First-principles data

compound  space group  theory  width of the hyperbolic frequency range [eV]  average interband contribution to Im(ε) in the 800–2500 nm range
Ag6SnBi  Pmm2  DFT-r2SCAN  0.00  43
MgCu2In  P63/mmc  DFT-r2SCAN  0.00  16
CrCoRh2  I4/mmm  DFT-r2SCAN  0.00  46
Ta3GeC2  P63/mmc  DFT-r2SCAN  0.00  60
La3Ag2Zn2  Immm  DFT-r2SCAN  0.00  51
Sr2Rh5B2  R-3m  DFT-r2SCAN  0.00  38
La2Pd2Ag  P4/mbm  DFT-r2SCAN  0.00  37
YPd3Ga4  P4/mmm  DFT-r2SCAN  0.00  35
Sr5In6  P-6m2  DFT-r2SCAN  0.00  37
Sr2ScTeO6  R-3  DFT-r2SCAN  0.00  0.00
TiTa4W3  Pmmm  DFT-r2SCAN  0.00  49
Sr3Rh4As4  Pmmm  DFT-r2SCAN  0.00  29
CaLa6Zn5  Cmmm  DFT-r2SCAN  0.00  45
CaMgCu  P21/c  DFT-r2SCAN  0.00  42
Mg8Pt2Ge  Immm  DFT-r2SCAN  0.00  35
Mg2Rh3In  Cmmm  DFT-r2SCAN  0.00  20